Computed values

formula	space group	system	theory	remark	result
CuAu-type CuGaSe2	-	temperature: 300	Boltzmann equation in r2SCAN	-	average lattice thermal conductivity at 300 K from the Boltzmann transport equation with r2SCAN 9.40 W/m·K; smallest eigenvalue of the κL tensor at 300 K (r2SCAN-BTE) 7.81 W/m·K; κph anisotropy ratio (max/min, 300 K, r2SCAN-BTE) 1.31; mean relative phonon linewidth at 300 K (r2SCAN) 1.9 %; relative coherence contribution to the lattice thermal conductivity at 300 K (BTE, r2SCAN) 1.00 %
cubic MgCr2O4	#227	temperature: 300	Boltzmann equation in r2SCAN	without scattering by spins	average lattice thermal conductivity at 300 K from the Boltzmann transport equation with r2SCAN 54.72 W/m·K; smallest eigenvalue of the κL tensor at 300 K (r2SCAN-BTE) 54.72 W/m·K; κph anisotropy ratio (max/min, 300 K, r2SCAN-BTE) 1.00
orthorhombic PdSeS	#19	temperature: 300	Boltzmann equation in r2SCAN+rVV10	-	average lattice thermal conductivity at 300 K from the Boltzmann transport equation with r2SCAN 12.58 W/m·K; smallest eigenvalue of the κL tensor at 300 K (r2SCAN-BTE) 2.00 W/m·K; κph anisotropy ratio (max/min, 300 K, r2SCAN-BTE) 9.78; average phonon linewidth-to-frequency ratio at 300 K from the Boltzmann transport equation with r2SCAN 0.70 %; relative coherence contribution to the lattice thermal conductivity at 300 K (BTE, r2SCAN) 0.49 %
CsRbAgIn3Te6	C2/c	temperature: 300	Boltzmann equation in r2SCAN	-	average lattice thermal conductivity at 300 K from the Boltzmann transport equation with r2SCAN 0.23 W/m·K; smallest eigenvalue of the κL tensor at 300 K (r2SCAN-BTE) 0.18 W/m·K; κph anisotropy ratio (max/min, 300 K, r2SCAN-BTE) 1.47; mean relative phonon linewidth at 300 K (r2SCAN) 7.1 %; r2SCAN coherence fraction κC/(κP + κC) at 300 K 58 %
tetragonal ZnAl2GeN4	#121	temperature: 300, grain: 20	Boltzmann equation in r2SCAN	-	average lattice thermal conductivity at 300 K from the Boltzmann transport equation with r2SCAN 79.14 W/m·K; smallest eigenvalue of the κL tensor at 300 K (r2SCAN-BTE) 74.76 W/m·K; κph anisotropy ratio (max/min, 300 K, r2SCAN-BTE) 1.09; average phonon linewidth-to-frequency ratio at 300 K from the Boltzmann transport equation with r2SCAN 0.43 %; relative coherence contribution to the lattice thermal conductivity at 300 K (BTE, r2SCAN) 0.23 %; average lattice thermal conductivity at 300 K for a grain size of 20 nm (r2SCAN) 10.5 W/m·K
TlHg3Cd3GeAs3Se12	R3	temperature: 300	Boltzmann equation in r2SCAN+rVV10	-	average lattice thermal conductivity at 300 K from the Boltzmann transport equation with r2SCAN 0.19 W/m·K; smallest eigenvalue of the κL tensor at 300 K (r2SCAN-BTE) 0.18 W/m·K; κph anisotropy ratio (max/min, 300 K, r2SCAN-BTE) 1.18; mean fractional phonon linewidth ⟨Γ/ω⟩ at T = 300 K from vdW-corrected r²SCAN 7.1 %; off-diagonal share of the phonon thermal conductivity at 300 K (r2SCAN including dispersion interactions) 73 %